Simulation summary

1. half-Heusler ScNiBi, V_Sc center, Δμ at the growth limit of lowest defect ΔHf: r2SCAN with HSE06 band edges formation energy with Fermi level at valence band top (charge 0) 0.94 eV, formation energy with Fermi level at valence band top (charge -1) 0.96 eV, formation energy with Fermi level at valence band top (charge -2) 1.01 eV, formation energy with Fermi level at valence band top (charge -3) 1.14 eV
2. Cs3Tl2Cl9 (R-3c, No. 167), (10-11)-oriented surface, Cl (out of CsCl3) termination above CsCl2 (out of CsCl3) and Tl, from the bulk band edges: DFT-HSE06 surface ionization energy 8.21 eV
3. CuP4Se4I (Cmce, No. 64): r2SCAN+rVV10 formation energy -0.16 eV per atom
4. NiTiO3 (R3c): r2SCAN+U and HSE06 strongest infrared line 571 cm-1, strongest infrared line's intensity 1158 km/mol, total infrared intensity 6407 km/mol, highest polar longitudinal frequency 802 cm-1
5. BaCaCoN2 (C2/m, No. 12), (001)-oriented surface, Ba termination above N: DFT-r2SCAN (remark: The ionisation energy lies outside the usual range, so it may be wrong) work function 1.72 eV
6. ScTi5C6 (C2/m, No. 12): DFT-r2SCAN states at the Fermi level 0.22 per eV per atom
7. Ta2Sn2S7Se (P3m1, No. 156), -1.5% strain applied along the [11-20] axis: MVS density of states within about 0.4 eV of the Fermi level 0.277 states/eV per atom
8. C20H20N4 (P-1): r2SCAN+rVV10 mean Bader basin volume (C) 9.5 Å³, mean Bader basin volume (H) 6.7 Å³, mean Bader basin volume (N) 17.9 Å³